Computed values

| crystal | symmetry | system | theory | remark | result | measured |
|---|---|---|---|---|---|---|
| monoclinic LuCBr | #12 | - | r²SCAN+rVV10 | - | density 7.38 g/cm³; energy above competing phases 62 meV/atom; cohesive energy 5.83 eV/atom; states at Fermi level 0.21 per eV per atom | - |
| orthorhombic KGaSbH | #31 | - | DFT-HSE06 | - | calculated least direct gap 1.56 eV; density 3.72 g/cm³; energy above competing phases 9 meV/atom | - |
| LaNiF7 | P21 | - | DFT-r2SCAN | - | density 4.33 g/cm³; energy above competing phases 7 meV/atom; cohesive energy 4.56 eV/atom | - |
| cubic SrB₁₂ | #225 | - | DFT-PBE | - | density 3.28 g/cm³; energy above competing phases 192 meV/atom; cohesive energy 5.94 eV/atom; states at Fermi level 0.04 per eV per atom | - |
| tetragonal NbNiPt | #102 | non-spin-polarized | DFT-r2SCAN | - | bulk modulus 232 GPa | - |
| triclinic VBr₃ (vanadium(III) bromide) | #2 | - | r²SCAN+U+rVV10 | the magnetic order is undecided | largest atomic moment 1.86 μB; magnetisation 0.21 T; lead of parallel spins over the best other order 0.0 meV per magnetic atom | - |
| rhombohedral B₂PSb | #160 | (0001) in-plane biaxial strain of +3% | PBEsol on HSE06 bands+SOC | doubtful | hole mobility at 300 K (mean over directions) 2404 cm²/(V s); hole mobility at 300 K (in the strained plane, on average) 3070 cm²/(V s); hole mobility at 300 K (normal to the strained plane) 1074 cm²/(V s) | - |
| K2NaCl3 | P-3m1 | -2.4% biaxial strain in the (0001) plane | GW (G0W0@PBE) | - | calculated smallest direct gap 7.930 eV | - |
| tetragonal BaMg₂Si₂ | #139 | - | DFT-r2SCAN | - | shear modulus 45 GPa; Young's modulus 106 GPa | - |
| purple plague (AuAl2) | Fm-3m | - | DFT-r2SCAN | - | resistivity at 300 K of a square wire 8 nm wide in r2SCAN 16.3 μΩ cm | - |
| CuAu-ordered InGaSb₂ | - | - | DFT-PBEsol | - | bulk modulus 47 GPa | - |
| hexagonal BaVS3 | P63/mmc | - | DFT-r2SCAN | - | magnetic moment 0.2 μB/atom | - |
| orthorhombic Tm₅Pd₂Tl | #63 | - | DFT-r2SCAN | - | volume 25 Å³/atom | - |
| triclinic Ca₂CrN₃ | #2 | - | G0W0@r²SCAN (without spin-orbit coupling, for such light atoms) | - | calculated least direct gap by G0W0 with spin-orbit coupling 1.83 eV; calculated excess of the least direct gap over the band gap by G0W0 with spin-orbit coupling 0.09 eV | - |
| cubic Sc₄Bi₃Sb | #221 | - | LAK | doubtful: it includes the strain energy of another functional's geometry | energy of mixing from ScSb and ScBi in the Fm-3m structure 4.186 meV/atom | - |
| monoclinic Te₂Cl (ditellurium chloride) | #12 | - | r²SCAN+rVV10 | - | density 5.06 g/cm³; cohesive energy 2.42 eV/atom | Te2Cl (Pnma): density 5.08 g/cm³ (single crystal, X-ray density, X-ray diffraction) |